Simulation summary

DFT-HSE06 run on corundum V2O3 (R-3c) (remark: doubtful: it relaxed to a cell whose proportions differ from the given one's by over 8%) finished: unit cell volume (hexagonal axes) = 303.2 Å³, number of formula units Z = 6
vdW-DF2 run on Hg2SiTe4 (#121) finished: unit cell volume (Z = 2) = 516.4 Å³
SevenNet-0 (machine-learned potential) run on ZnNiPd2 (#25) finished: unit cell volume (4 atoms) = 56.04 Å³
DFT-r2SCAN run on Zn2Ni3Ge2 (#166) finished: unit cell volume (hexagonal axes, 21 atoms) = 274.7 Å³
DFT-PBEsol run on rubidium iodate (#31) finished: unit cell volume (10 atoms) = 179.6 Å³
PET-MAD-S 1.6 (machine-learned potential) run on Sc2GeTe (#166) finished: unit cell volume (hexagonal axes) = 280.0 Å³, number of atoms in the cell = 12
MACE-MPA-0 (machine-learned potential) run on Ru2LaKO6 (#121) finished: unit cell volume (Z = 2) = 249.7 Å³
DFT-PBEsol run on Si2GeO6 (C222) finished: unit cell volume (18 atoms) = 263.8 Å³, volume per atom = 14.66 Å³